Computed values

HfTiO4 (space group I4_1/amd, No. 141) / PBE / volume of the unit cell 295.9 Å³ / number of atoms in the cell 24 / volume per atom 12.33 Å³
BaCaTi2O6 (space group P4/mmm) / MACE-MPA-0+D3(BJ) (machine-learned potential) / volume of the unit cell 121.9 Å³ / number of atoms in the cell 10
PdSn2 (space group I41/acd) / PBE / volume of the unit cell 1080 Å³ / number of atoms in the cell 48
Cs4TlBr6 (space group R-3, No. 148) / r2SCAN+rVV10 / volume of the unit cell (hexagonal axes) 2761 Å³ / number of atoms in the cell 66
BaNa6Sb (space group R-3m, No. 166) / PBEsol / volume of the unit cell (hexagonal axes) 868.8 Å³ / number of atoms in the cell 24
TaPd2Ni (space group P4/mmm, No. 123) / HSE06 / volume of the unit cell (4 atoms) 57.11 Å³
CoAl4Ni2Cu (space group P4mm, No. 99) / PBEsol / volume of the unit cell 95.12 Å³ / number of formula units Z 1 / volume per atom 11.89 Å³
BaSe3 (space group C2/m) / PBEsol / volume of the unit cell 225.2 Å³ / number of formula units Z 2
Cs2AgNbS4 (space group Fddd) / r2SCAN+rVV10 / volume of the unit cell (64 atoms) 2030 Å³
Li3AgGe (space group R3m, No. 160) / r2SCAN+rVV10 / volume of the unit cell (hexagonal axes, Z = 3) 228.2 Å³
Pb2Pt2SSe3 (space group P4mm, No. 99) / BEEF-vdW / volume of the unit cell (8 atoms) 191.4 Å³ / volume per atom 23.93 Å³
YSbO4 (space group P2/c) / HSE06 / volume of the unit cell 152.4 Å³ / number of formula units Z 2
BeZn4SSe4 (space group R3m) / MACE-MPA-0 (machine-learned potential) / volume of the unit cell (hexagonal axes) 653.7 Å³ / number of atoms in the cell 30
ottemannite (Sn2S3) / r2SCAN / volume of the unit cell (Z = 4) 497.8 Å³
Ga2Al2As3Sb (space group Cm, No. 8) / r2SCAN / volume of the unit cell 391.0 Å³ / number of formula units Z 2
MAX-phase Ti2GaN / PBE0 / volume of the unit cell 101.8 Å³ / number of formula units Z 2 / volume per atom 12.73 Å³